Calculated properties

| compound | symmetry | method | field gradient Vzz (P) [×10²¹ V/m²] | field gradient's asymmetry (P) | field gradient Vzz (I) [×10²¹ V/m²] | field gradient's asymmetry (I) | quadrupole coupling size (I) [MHz] | highest NQR line (I) [MHz] |
|---|---|---|---|---|---|---|---|---|
| Li6PS5I | Cc | r2SCAN | 0.30 | 0.59 | -1.98 | 0.97 | 32.9 | 8.75 |